DFT results

SrAg2SiSe4 (space group I222) by r²SCAN+rVV10 and r²SCAN => mean energy of the longitudinal polar phonons 18 meV
BaSc2Te4 (space group Pnma) by r²SCAN+rVV10 and r²SCAN => mean energy of the longitudinal polar phonons 26 meV
Dy3CuSiS7 (space group P6_3) by r²SCAN => mean energy of the longitudinal polar phonons 31 meV